First-principles data

formula & symmetry & method & result \\
\hline
CaZn$_{2}$Si$_{2}$ & I4/mmm, tetragonal & PET-MAD-S 1.6 (machine-learned potential) & unit cell volume (10 atoms) 178.0 Å³ \\
Heusler Pd$_{2}$ZrAl & - & MS2 & cell volume V 262.4 Å³; number of formula units Z 4 \\
Cs$_{2}$SiH$_{6}$ & Fm$\bar{3}$m, cubic & MACE-MPA-0 (machine-learned potential) & volume of the unit cell 638.1 Å³; number of atoms in the cell 36 \\
InGaAsSb & P3m1, trigonal & DFT (PBEsol) & volume of the unit cell 114.1 Å³; number of atoms in the cell 4; volume per atom 28.52 Å³ \\
Ga$_{3}$AlBN$_{5}$ & R3m, rhombohedral & N12 & unit cell volume (hexagonal axes) 297.7 Å³; number of atoms in the cell 30 \\
HfSnS4 & Pmmn & DFT (PBEsol) & conventional cell volume 283.3 Å³; number of atoms in the cell 12 \\
Gd$_{5}$IrTe$_{4}$ & I4/m, tetragonal & r2SCAN+rVV10 & unit cell volume 588.6 Å³; number of atoms in the cell 20 \\
HfAuMg2 & F-43m & SCAN & unit-cell volume (16 atoms) 298.6 Å³ \\